First-principles data

## Mo3InS3 (P6_3/m, No. 176)
HSE06 with spin-orbit coupling results
HSE06 energy gap without minus with spin-orbit interaction: 0.00 eV